monoclinic HfZrMg10 (C2/m, monoclinic)
functional: MACE-MPA-0 (machine-learned potential)
heat of formation: 0.08 eV/atom

LiAl2Pt3Pd6 (C2/m)
functional: hybrid DFT (HSE06)
heat of formation: -0.64 eV/atom

orthorhombic Rb2K2Sr3CaSb4 (Fmm2, orthorhombic)
functional: DFT (r2SCAN)
heat of formation: -0.96 eV/atom

tetragonal Y4PdAg3 (P4/mmm, tetragonal)
functional: DFT (r2SCAN)
heat of formation: -0.46 eV/atom

tetragonal AgCuAuBr4 (I-4, tetragonal)
functional: MACE-MPA-0 (machine-learned potential)
remark: doubtful: it relaxed to a cell whose proportions differ from the given one's by over 8%
heat of formation: -0.35 eV/atom

tetragonal Nb2NiSn (P4/mmm, tetragonal)
functional: DFT (r2SCAN)
heat of formation: -0.15 eV/atom

tetragonal LuPd2Ga2 (I4/mmm, tetragonal)
functional: hybrid DFT (HSE06)
remark: doubtful: it includes the strain energy of another functional's geometry
heat of formation: -0.85 eV/atom

monoclinic Sr5O2(AsO4)2 (P21, monoclinic)
functional: HSEsol
heat of formation: -2.48 eV/atom

tetragonal CsLiMgTe2 (I-4m2, tetragonal)
functional: DFT (r2SCAN)
heat of formation: -1.28 eV/atom

Ba2Mg3Zn (R-3m)
functional: mBEEF
heat of formation: -0.08 eV/atom

Ca3BN3 (P4/mmm)
functional: hybrid DFT (HSE06)
heat of formation: -1.08 eV/atom

monoclinic CaLaCoPtO6 (Pc, monoclinic)
functional: DFT (r2SCAN)
heat of formation: -2.10 eV/atom